tetragonal AlP (space group P4_2/mnm), (100) biaxial strain, ε = -3%
functional: PBEsol
remark: without LO-TO splitting
top zone-centre optical mode: 474 cm-1

MgSc2Pd3 (space group P4/mmm), at 2.5 GPa
functional: MACE-MPA-0 (machine-learned potential)
remark: without LO-TO splitting
top zone-centre optical mode: 279 cm-1